Calculated properties

According to r²SCAN, ScMgZn2 (Fm-3m) has a reflectivity at 450 nm of 44 %, a reflectivity at 550 nm of 42 %, a reflectivity at 633 nm of 51 % and a reflectivity at 650 nm of 52 %. According to GGA-PBEsol, the (111) facet of L12 Fe3Ni (Pm-3m) (4.0 Å film) has a net magnetic moment μ of 2.22 μB/atom. According to HSE06 + spin-orbit coupling, electrons in corundum-type Mg4Ta2O9 (P-3c1) has a thermopower at 900 K for a doping level of 1e+18 cm⁻³ of -694 μV/K, a thermopower at 900 K for a doping level of 1e+19 cm⁻³ of -496 μV/K and a thermopower at 900 K for a doping level of 1e+20 cm⁻³ of -301 μV/K. According to r²SCAN, FePtAu2 (P4mm) has a logarithmic volume derivative of the magnetic moment of 0.34 and a bulk modulus of 171 GPa. At the r²SCAN level, Ti5Mn4Ir (P4/mmm) shows a ΔEf of -0.34 eV per atom. According to HSE03, the (10-10) facet of MgScPt (P-62m) (12.3 Å film) has a theoretical band gap of 0.00 eV. At the r²SCAN level, MnAuSn2 (P-3m1) shows an unsigned on-site spin magnetic moment (Mn, w/ SOC) of 3.92 Bohr magnetons. At the r²SCAN level, CaNi4AsP2 (P4/mmm) shows an unscreened plasma frequency of 4.55 eV, an rms band velocity at the Fermi level of 4.35 ×10⁵ m/s, a ρ0λ product of 10.6 ×10⁻¹⁶ Ω m², a lowest Drude plasma frequency of 3.80 eV, a highest plasma frequency ωp in any direction of 4.88 eV and a ρλ product along the best axis of 9.39 ×10⁻¹⁶ Ω m². At the r²SCAN level, Sc4Ru2PdIn (R-3m) shows a bulk elastic modulus of 125 GPa. According to r²SCAN, Y2Ni2In (Cmmm) has a frequency of the highest phonon mode of 219 cm-1, an arithmetic mean of the phonon frequencies of 131 cm-1, a θD (from mean phonon frequency) of 251 K, a largest phonon band gap of 0 cm-1, a phonon zero-point energy EZP of 24.3 meV/atom and a heat capacity per unit mass at constant volume and 298 K of 0.293 J g⁻¹ K⁻¹. According to HSE03, HfVSn (I4/mmm) has an average DOS within approximately ±0.4 eV of the Fermi level of 0.494 states/eV per atom. At the r²SCAN level, Rb3NiH5 (P4/mbm) shows an effective mass of holes in the a–b plane of 25 m_0 and a m*h,∥c of 15 m_0. According to diffusion Monte Carlo on cohesion (with LDA's fixed nodes, against r2SCAN), MgO (Fm-3m) has a cohesive energy correction ΔE_coh from diffusion quantum Monte Carlo of -0.11 eV per atom. According to r²SCAN, YScAgAl (F-43m) has a volume of 22.0 Å^3/atom. At the r2SCAN with HSE06 band edges level, Cl on O's site in 2H-BaNiO3 (P63/mmc) (remark: further charges may be stable) shows a (0/+) charge transition level above the VBM of 1.97 eV and a (0/+) charge transition level below the CBM of 1.28 eV. At the r²SCAN level, Ga migration by the interstitial mechanism in ZrO2 (monoclinic, charge +1) (remark: this method missed its lab check) shows an Em along [1 0 1] of 2.65 eV. According to r²SCAN, MgPdCuGa (F-43m) has a modulus of rigidity of 37.0 GPa, an elastic modulus of 101 GPa, a Poisson ratio of 0.36, a calculated density of 7.61 g/cm^3, a bulk modulus of 119 GPa and an AU of 3.6. According to r²SCAN, V2Mn4Ga3C3 (C2/c) has a volume of 11.6 Å^3/atom. At the AFQMC level, KAsH4 (C2) shows a cohesive energy (E_coh) of 2.174 eV per atom. According to r²SCAN, YCu2 (Imma) has a bulk elastic modulus of 87 GPa. At the r2SCAN+D3(BJ) level, magnesium bromide (R-3m) shows a min. optical phonon freq. at Γ (imag. as negative) of 95.46 cm-1, an average κL at 300 K of 4.508 W/(m K), a κph(300 K) perpendicular to the c axis of 6.336 W/(m K) and a mean κ_lat of the monoisotopic crystal at T = 300 K of 4.552 W/(m K). According to r²SCAN, CaScLiS3 (C2/m) has a calculated density of 2.680 g/cm^3, a mean nearest-neighbour distance of 2.563 angstrom, a lattice parameter a of 16.14 angstrom, a cell length b of 3.745 angstrom, a c-axis lattice parameter of 7.962 angstrom and an angle between the a and c axes of the conventional cell of 104.2 °. According to r²SCAN, Sc6Zn2In (Immm) has an average atomic basin volume of scandium from Bader analysis of 16.3 Å3, an average atomic basin volume of zinc from Bader analysis of 29.0 Å3 and an average atomic basin volume of indium from Bader analysis of 42.6 Å3. According to r²SCAN, Zr3PdZn3 (Imm2) (remark: metallic, and in good metals electrons carry most of the heat) has a bulk-to-shear modulus ratio of 2.78, a longitudinal wave speed cL of 4.75 km/s, a shear wave velocity of 2.34 km/s, an average elastic wave velocity vm of 2.63 km/s, a Debye temp. of 298 K and a minimum phonon thermal conductivity of 0.76 W/(m K).